First-principles data

| Formula | Space group | Functional | Interband ε2 at 0.5 eV | Interband ε2 at 0.75 eV | Interband ε2 at 1 eV | Interband ε2 at 1.25 eV | Interband ε2 at 1.5 eV | Interband ε2 at 2 eV |
|---|---|---|---|---|---|---|---|---|
| MgMn3Fe3P4 | P-6m2 | r2SCAN meta-GGA | 39 | 31 | 29 | 27 | 25 | 19 |